DFT results

D022 NbAl3, +1% [110] uniaxial strain by GGA-PBEsol → lowest optical phonon frequency at Γ (imaginary shown as negative) 172.8 cm^-1
Pd3NiGeSi3 (Pm) by PW91 → electronic DOS in a window of about ±0.2 eV centered on the Fermi energy 0.300 states/eV per atom
ZrSnS4 (P2/m), freestanding sheet, 4-layer-thick film by rev-vdW-DF2 → cleaving energy 0.38 J m⁻²
K2Zn3Te4 (C222) by HSEsol → calculated smallest valence-to-conduction band separation at the same k-point 2.25 eV, ρ 4.77 g/cm^3, ΔE vs. competing phases 42 meV/atom